Calculated properties

Q: What does r²SCAN give for LaMn4As12 in Im-3?
A: The states at the Fermi level is 0.40 per eV per atom.

Q: What does r²SCAN give for Y3Mg2Ir2PdZn in Amm2?
A: The colour CIELAB (L*) is 79, the colour CIELAB (a*) is 4, the colour CIELAB (b*) is 0.00 and the colour CIELAB (C*) is 4.

Task: estimate the PBEsol+DMFT at 600 K with J = 0.4 eV and a fixed double counting result for Heusler Co2FeGe in Fm-3m (j: 0.4, double counting: fixed, bands: pbesol, kelvin: 600).
Answer: magnetic ions' share of the states at the poorer edge of the gap by DMFT, taken as 0 if there is no gap or a wide band sets it 0.00 %

Task: estimate the r²SCAN+U result for Ba2CeNpO6 in Fm-3m.
Answer: formation energy -3.42 eV/atom

When BeTe (F-43m) is measured, the cohesive energy is 661 kJ/mol (heats of formation). When BeTe (zincblende, F-43m) is measured, the density is 5.09 g/cm³ (calculated density).
Task: estimate the r²SCAN+rVV10 result for wurtzite BeTe in P63mc.
Answer: density 5.06 g/cm³, energy above competing phases 7 meV/atom and cohesive energy 3.65 eV/atom

Task: estimate the HSE06 result for Ge on Si's site next to Si on N's site in beta-Si3N4 in P63/m (remark: some electrons of Ge_Si–Si_N(-3) may be the host's own; Ge_Si–Si_N can rearrange into a lower defect).
Answer: net spin moment (charge -3) 0 μB

Q: What does r²SCAN give for HoPt3 in Pm-3m?
A: The permittivity at 633 nm (ε1) is 17 and the permittivity at 633 nm (ε2) is 15.

Q: What does rVV10 give for TiAuCl6 in P-1?
A: The lowest optical phonon at the zone centre (negative if imaginary) is 62.30 cm⁻¹.

Q: What does r²SCAN give for Ca2Rh5InAs2 in P4/mbm?
A: The field gradient Vzz (Ca) is -1.40 ×10²¹ V/m², the field gradient's asymmetry (Ca) is 0.57, the quadrupole coupling size (Ca) is 1.38 MHz, the highest NQR line (Ca) is 0.286 MHz, the field gradient Vzz (In) is 1.78 ×10²¹ V/m² and the field gradient's asymmetry (In) is 0.00.

Task: estimate the r²SCAN+rVV10 with HSE06 band edges result for F_Se in Na3Tm2InSe6 in C2/m (Wyckoff site 8j, x = 0.24, y = 0.34, z = 0.73, optimal growth conditions for forming the defect).
Answer: formation energy with Fermi level at valence band top (charge +1) -0.53 eV and formation energy with Fermi level at valence band top (charge -1) 3.22 eV

Q: What does r²SCAN give for quadruple perovskite AgCu3V4O12 (remark: In frozen waves, with the same functional and other k-points, the mode nearest to the one at 7 cm⁻¹ lies at 12i, so that frequency is doubtful)?
A: The bulk modulus is 241 GPa.

Q: What does r²SCAN give for LaHf2NbO8 in I-4 (remark: doubtful)?
A: The electron effective mass is 2.50 m_e.